First-principles data

barium bismuth oxide (Ba₂Bi₂O₅) (space group P2₁/c, #14), gallium in an interstitial position; r2SCAN, against HSE06's band edges; defect's deepest level, from the nearer band edge 1.26 eV
Ba2In2O5 (space group Ima2), interstitial O; r2SCAN, against HSE06's band edges; defect's deepest level, from the nearer band edge 0.96 eV
potassium copper niobium selenide (K₂CuNbSe₄) (space group Fddd, #70), zirconium atom occupying a niobium lattice site; r2SCAN+rVV10, against HSE06's band edges; defect's deepest level, from the nearer band edge 0.63 eV; defect's acceptor level, above the valence-band top 0.63 eV; defect's classical barrier to capture 2.37 eV; peak energy of the acceptor's emission 1.61 eV